DFT results

Crystal & Space group & System & Method & Result \\
\hline
intermetallic Ca₄Ag & I-42d & - & r²SCAN & number of electrons outside the atoms per formula unit 0.74 \\
NiMnSnSe3 & P21/m & - & r²SCAN+rVV10 & intraband plasma frequency 1.95 eV; rms Fermi velocity ⟨v_F²⟩^(1/2) 3.03 ×10⁵ m/s; ρ0 × λ 44.1 ×10⁻¹⁶ Ω m²; ħω_p,min 1.13 eV; largest principal plasma frequency 2.95 eV; resistivity–mean free path product along the best axis 20.0 ×10⁻¹⁶ Ω m² \\
Ac₄AgO₇ (actinium silver oxide) & C2/m & - & r²SCAN & electron occupation of the 2p subshell per oxygen atom 4.7; mean energy of the filled oxygen 2p states measured from the Fermi level -2.58 eV \\
intermetallic TaCoNi & Cmcm & - & r²SCAN & electronic density of states near the Fermi level (within about 0.2 eV) 0.716 states/eV per atom; GH 94.83 GPa; E_VRH 252.6 GPa; Poisson's ratio (Voigt–Reuss–Hill average) 0.332; longitudinal wave velocity of the polycrystalline aggregate 5.386 km s⁻¹; S-wave velocity of the polycrystalline material 2.703 km s⁻¹ \\
SnCdP₂ chalcopyrite & - & - & r²SCAN+rVV10 & mean CLTE (100 K) 1.0 ppm/K; mean CLTE (200 K) 3.7 ppm/K; mean CLTE (300 K) 4.6 ppm/K; mean CLTE (400 K) 5.0 ppm/K; mean CLTE (500 K) 5.2 ppm/K; mean CLTE (700 K) 5.4 ppm/K \\
intermetallic TaRh₂Zn & I4/mmm & - & r²SCAN & phonon energy ħω below which 50% of the resistivity ρ(77 K) arises 11 meV \\
intermetallic Ca₃Pd₄Ga₇ & C2/m & - & r²SCAN & shear modulus 31.2 GPa; elastic modulus 83.3 GPa; transverse contraction ratio 0.34; crystal density 6.63 g/cm^3; bulk modulus 85.2 GPa; A^U 0.28 \\
AlGa₂N₂P & Imm2 & (100) in-plane biaxial strain of +1.5% & GGA-PBEsol & E_strain 5.807 meV atom⁻¹; mean in-plane stress (negative in compression) 4.575 GPa \\
K2Cu2HfS4 & C2/m & - & HSE & computed band-gap energy 0.96 eV \\
PtN2 & Pa-3 & electrons & HSE06 with spin–orbit coupling & maximum S²σ/τ at 300 K 73 ×10¹⁰ W/(m K² s); maximum S²σ/τ at 600 K 170 ×10¹⁰ W/(m K² s); maximum S²σ/τ at 900 K 220 ×10¹⁰ W/(m K² s) \\
bcc Ta (110)/orthorhombic BaZnOS (010) stack & - & - & r²SCAN+rVV10 & shortest interfacial contact distance 2.42 Å; interfacial dipole 1.66 eV \\
La₅ZnTe₄ (lanthanum zinc telluride) & I4/m & - & r²SCAN+rVV10 & ε2 at 3 eV excluding the intraband (Drude) term 5.0; ε2 at 5 eV excluding the intraband (Drude) term 7.5 \\
KLi₂Au₂As₂ (potassium lithium gold arsenide) & R-3m & - & r²SCAN & reflectivity at 450 nm 26 %; reflectivity at 550 nm 37 %; reflectivity at 633 nm 39 %; reflectivity at 650 nm 39 % \\
intermetallic Zr₂Nb₄Mn₇ & R-3m & (0001) facet, spin-restricted & GGA-PBEsol & surface formation energy 2.77 J/m² \\
HgCsAsS₃ & P2₁/c & - & r²SCAN+rVV10 & rms displacement of As along the a axis at 298 K 0.127 Å; RMS atomic displacement (As, b axis, 298 K) 0.135 Å; r.m.s. amplitude of thermal vibration of As along the c-axis at T = 298 K 0.134 Å; rms displacement of S along the a axis at 298 K 0.146 Å; RMS atomic displacement (S, b axis, 298 K) 0.151 Å; r.m.s. amplitude of thermal vibration of S along the c-axis at T = 298 K 0.140 Å \\
intermetallic Pd₂Au₃ & Cmcm & - & r²SCAN & Pd 4d projected DOS at the Fermi level (states/eV per Pd atom) 0.32; Au 5d projected DOS at the Fermi level (states/eV per Au atom) 0.077 \\